Calculated properties

crystal; symmetry; theory; result
MnPt2Ti; No. 139; HSE06; "density of states within about 0.2 eV of the Fermi level 0.289 states/eV per atom; spin polarisation near the Fermi level -3.62 %; largest spin moment on one atom 4.358 μB"
SSe3SnTa; No. 156; BEEF-vdW; density of states within about 0.2 eV of the Fermi level 0.422 states/eV per atom